DFT-r2SCAN gives AlC<sub>2</sub>Mn<sub>4</sub>Zn (space group P-6m2, hexagonal) a total spin moment per formula unit of 0.00 μB.
DFT-r2SCAN gives Bi<sub>3</sub>DyO<sub>6</sub> (space group R-3, rhombohedral) (remark: 4f moments left out) a total spin moment per formula unit of 0.00 μB.
DFT-r2SCAN gives CoFeNi<sub>3</sub> (space group R3m, rhombohedral) (remark: another spin order may be lower) a total spin moment per formula unit of 6.70 μB.
r2SCAN+rVV10 predicts that plutonium monoantimonide (space group P4/mmm, tetragonal) has a total spin moment per formula unit of 0.00 μB.
r2SCAN+rVV10 predicts that GeLa<sub>6</sub>Te<sub>7</sub> (space group R3, rhombohedral) has a total spin moment per formula unit of 0.00 μB.
r2SCAN+rVV10 predicts that AgPdBr5 (space group P-1) has a total spin moment per formula unit of 0.00 μB.
DFT (LDA) gives K2IrO4 (space group C2/m) (remark: doubtful: the smearing may have much effect on the result; other calculations of this phase find no net moment) a total spin moment per formula unit of 0.81 μB.
r2SCAN+U predicts that KFeSiO4 (space group P63) has a total spin moment per formula unit of 0.00 μB.
DFT-r2SCAN predicts that GaGe<sub>3</sub>Ni<sub>4</sub> (space group P2<sub>1</sub>/m, monoclinic) has a total spin moment per formula unit of 0.00 μB.
DFT-r2SCAN gives F<sub>6</sub>MgRe (space group R-3, rhombohedral) a total spin moment per formula unit of 3.00 μB.
DFT-PBE predicts that BaFe<sub>2</sub>LaO<sub>6</sub> (space group Fm-3m, cubic) (remark: other calculations of this phase find no net moment) has a total spin moment per formula unit of 6.54 μB.
DFT-r2SCAN gives Cu<sub>2</sub>Ga<sub>13</sub>Li<sub>4</sub> (space group R3m, rhombohedral) a total spin moment per formula unit of 0.00 μB.